When Ni6SrY12 (space group Im-3, cubic) is calculated with r2SCAN meta-GGA, the electrons per atom (filled shells, Y 4d) is 2.1, the band centre from the Fermi level (filled shells, Y 4d) is -1.54 eV, the electrons per atom (filled shells, Ni 3d) is 8.9 and the band centre from the Fermi level (filled shells, Ni 3d) is -2.13 eV.
We ran r²SCAN+rVV10 on C15H13NO7S (space group P-1, triclinic) and found that its electrons per atom (filled shells, C 2p) is 2.7, its band centre from the valence band top (filled shells, C 2p) is -4.61 eV, its electrons per atom (filled shells, H 1s) is 0.7, its band centre from the valence band top (filled shells, H 1s) is -5.10 eV, its electrons per atom (filled shells, O 2p) is 4.5 and its band centre from the valence band top (filled shells, O 2p) is -3.77 eV.